Calculated properties

Lu2ZrO5 (Cmcm), electrons / r²SCAN with spin–orbit coupling / Seebeck coefficient (1e+18 cm⁻³ doping, 600 K) -498 μV K⁻¹ / Seebeck coefficient (1e+19 cm⁻³ doping, 600 K) -303 μV K⁻¹ / Seebeck coefficient (1e+20 cm⁻³ doping, 600 K) -133 μV K⁻¹ / Seebeck coefficient (1e+21 cm⁻³ doping, 600 K) -80 μV K⁻¹
TiNbO4 (I4_1md), double counting: following, bands: r2scan, kelvin: 600, wavelength: 5000 / r²SCAN+DMFT at 600 K with no U on the anions, paramagnetic / lowest DMFT plasmon energy Ep (most conductive polarization or polarization average) 1.71 eV
AlSnP14 (Pnma) / HSE / computed E_gap 0.00 eV
BaTa2O6 (P-31m), vacancy on the Ta sublattice / r²SCAN with HSE06 band edges / trap level Et − Ev (3+/2+) 0.25 eV / trap depth Ec − Et (3+/2+) 5.68 eV / acceptor ionization energy (0/-) 1.96 eV / trap depth Ec − Et (0/-) 3.97 eV / trap level Et − Ev (-/2-) 2.72 eV / trap depth Ec − Et (-/2-) 3.21 eV
Cd3Te2S (P3m1) / AMSET without the carriers' screening of phonons (r²SCAN's bands fitted to HSE06's, with spin-orbit coupling) / relative contribution of polar optical phonons to electron scattering in the pure crystal at 600 K 97 % / n-type power factor anisotropy at 600 K (AMSET, best-axis peak over worst-axis value at the same doping) 1.1 / (S²σ)_max along the best-performing axis (n-type, T = 600 K, AMSET) 3.8 μW/(cm K²) / σ (AMSET, ne = 10¹⁹ cm⁻³, T = 600 K) 160 S/cm / electron drift mobility μ computed using AMSET at a carrier density of 10¹⁹ cm⁻³ and 600 K 100 cm²/Vs
ScMg5Pd6 (P2/m) / r²SCAN / computed E_gap 0.00 eV
tetragonal scheelite BiVO4, interstitial O / r²SCAN with HSE06 band edges (remark: further charges may be stable) / trap level Et − Ev (2+/0) 0.79 eV / trap depth Ec − Et (2+/0) 2.50 eV / trap level Et − Ev (0/2-) 1.58 eV / trap depth Ec − Et (0/2-) 1.70 eV
CaLa2CrO6 (P-1) / r²SCAN+U / electron effective mass along a direction 12° from [100] 1.4 m₀ / electron effective mass along a direction 11° from [111] 1.8 m₀
(010) Zr2CuZn3 surface (Pmm2), outermost layer ZrZn2, subsurface ZrCuZn / r²SCAN / work function Φ 4.42 eV
L12 La3In / r²SCAN / enthalpy of formation -0.39 eV atom⁻¹
Ba6Bi3P (P2_1/c) / HSE / computed E_gap 0.97 eV
LaPd2Sb2 (P4/nmm) / r²SCAN (remark: has imaginary modes) / lowest phonon frequency ω_min (imaginary shown as negative) -27 cm⁻¹ / frequency of the highest phonon mode 202 cm⁻¹